First-principles data

Calculations on the cobalt nickel gallium antimonide CoNi23Ga12Sb12 (C2/m, no. 12) with r2SCAN+rVV10 yield a cell volume (Z = 2) of 1466 Å³.
Calculations on antifluorite Li2S with revPBE+D3(BJ) yield a volume of the unit cell of 166.5 Å³ and a number of atoms in the cell of 12.
With DFT-r2SCAN, we obtain for the Ti-W-Al compound Ti2WAl9 (Fmmm, no. 69) a cell volume (Z = 4) of 733.2 Å³.
With DFT-r2SCAN, we obtain for the silver tin bismuth phosphide Ag12Sn2BiP (I4/mmm, no. 139) a cell volume (Z = 2) of 600.2 Å³.
Calculations on the silver platinum zirconium oxide Ag2PtZrO5 (Pnma, no. 62) with DFT-r2SCAN yield a unit cell volume (36 atoms) of 469.1 Å³.
With MACE-MPA-0 (machine-learned potential), we obtain for Sr2UCu2S5 (C2/m) a unit-cell volume of 438.0 Å³ and a number of formula units Z of 2.
With optB88-vdW, we obtain for the zirconium carbide Zr2C (P-3m1, no. 164) a cell volume V of 51.72 Å³ and a number of atoms in the cell of 3.
With DFT-r2SCAN, we obtain for TaNi4Pb (P4/nmm) a cell volume V of 183.5 Å³, a number of atoms in the cell of 12 and a volume per atom of 15.29 Å³.
With DFT-HSE06, we obtain for the Ir-Pb compound Ir2Pb5 (C2/c, no. 15) a unit-cell volume of 680.0 Å³, a number of formula units Z of 4 and a volume per atom of 24.29 Å³.
Calculations on HfS2 (C2/m) with optB88-vdW yield a conventional cell volume (12 atoms) of 272.0 Å³.
With r2SCAN+D4, we obtain for LiNb2Te4 (P-3m1) a unit cell volume (Z = 1) of 172.7 Å³.
Calculations on AgCuMgSiTe4 (I-4, no. 82) with r2SCAN+rVV10 yield a volume of the conventional unit cell (Z = 2) of 464.0 Å³ and a volume per atom of 29.00 Å³.
Calculations on Tl4OF2 (R-3m, no. 166) with r2SCAN+rVV10 yield a cell volume (hexagonal axes, Z = 3) of 479.2 Å³.
Calculations on TiAuAl (Cmcm) with DFT-r2SCAN yield a unit cell volume (12 atoms) of 194.6 Å³.
With DFT-PBE, we obtain for the W-Ru-Al compound WRu2Al (Fm-3m, no. 225) a volume of the unit cell (Z = 4) of 229.9 Å³.
With DFT-r2SCAN, we obtain for TaTi2C2Si (P-6m2, no. 187) a unit cell volume (12 atoms) of 147.3 Å³ and a volume per atom of 12.28 Å³.